First-principles data

PBE run on tetragonal DyFe₉Ge₄ (I4/mcm) finished: volume of the unit cell = 762.2 Å³, number of formula units Z = 4
r²SCAN run on K2BaPa2O7 (I4/mmm) finished: unit cell volume = 435.6 Å³, number of formula units Z = 2
r²SCAN run on SiSe2 (P6222) finished: unit cell volume (9 atoms) = 285.7 Å³
MACE-MPA-0 (machine-learned potential) run on monoclinic Na₂Li₂ZrS₂O₂ (C2/m) finished: conventional cell volume = 276.6 Å³, number of formula units Z = 2